First-principles data

Formula  Symmetry  Theory  Calculated electronic band gap [eV]
S8 Ta4 V1  P6₃/mmc  HSE06  0.0